La₂MnZnAs₂Se₂ (space group No. 115) was studied in HSE06 (remark: not the ground state; doubtful: it includes the strain energy of another functional's geometry), where its energy of formation equals -1.0 eV/atom.